Calculated properties

Ag2B2SeS3 in C2, at 600 K; r²SCAN; lattice thermal conductivity within one 100 nm grain (a) 0.87 W/(m K); lattice thermal conductivity within one 100 nm grain (b) 0.87 W/(m K); lattice thermal conductivity within one 100 nm grain (c) 0.85 W/(m K)
In2AlSb3 in No. 119, for T = 600 K; r²SCAN+rVV10; lattice thermal conductivity within one 100 nm grain (a) 2.9 W/(m K); lattice thermal conductivity within one 100 nm grain (b) 2.9 W/(m K); lattice thermal conductivity within one 100 nm grain (c) 1.6 W/(m K)
Bi2FeCrO6 in R3, at 300 K; r²SCAN+U; lattice thermal conductivity within one 100 nm grain (a) 2.5 W/(m K); lattice thermal conductivity within one 100 nm grain (b) 2.5 W/(m K); lattice thermal conductivity within one 100 nm grain (c) 2.2 W/(m K)
BiCuO3 in No. 62, for T = 300 K; r²SCAN; lattice thermal conductivity within one 100 nm grain (a) 2.6 W/(m K); lattice thermal conductivity within one 100 nm grain (b) 5.0 W/(m K); lattice thermal conductivity within one 100 nm grain (c) 2.3 W/(m K)
TeO3 in No. 52, for T = 600 K; r²SCAN; lattice thermal conductivity within one 100 nm grain (a) 6.2 W/(m K); lattice thermal conductivity within one 100 nm grain (b) 5.4 W/(m K); lattice thermal conductivity within one 100 nm grain (c) 5.4 W/(m K)
ZnInAsSe in R3m, at 300 K; r²SCAN+rVV10; lattice thermal conductivity within one 100 nm grain (a) 5.3 W/(m K); lattice thermal conductivity within one 100 nm grain (b) 5.3 W/(m K); lattice thermal conductivity within one 100 nm grain (c) 4.2 W/(m K)
BaSrAuN in No. 63, for T = 300 K; r²SCAN+rVV10; lattice thermal conductivity within one 100 nm grain (a) 1.5 W/(m K); lattice thermal conductivity within one 100 nm grain (b) 0.32 W/(m K); lattice thermal conductivity within one 100 nm grain (c) 0.92 W/(m K)
alpha-MnMoO4-type CrVO4, for T = 600 K; r²SCAN+U; lattice thermal conductivity within one 100 nm grain (a) 3.5 W/(m K); lattice thermal conductivity within one 100 nm grain (b) 3.2 W/(m K); lattice thermal conductivity within one 100 nm grain (c) 3.7 W/(m K)